Formula & System & Theory & Remark & CTL standard deviation across sites, (+2/+1), relative to E$_{VBM}$ [eV] & CTL standard deviation across sites, (+1/0), relative to E$_{VBM}$ [eV] & CTL standard deviation across sites, (0/-1), relative to E$_{VBM}$ [eV] & CTL standard deviation across sites, (+1/-1), relative to E$_{VBM}$ [eV] \\
\hline
non-crystalline lanthanum-oxygen (40 at.% La and 60 at.% O) & point defect Cu$_{i}$ & HSE06 & this method failed its lab check; a learned potential made the glass & 0.53 & 0.20 & 0.46 & 0.19 \\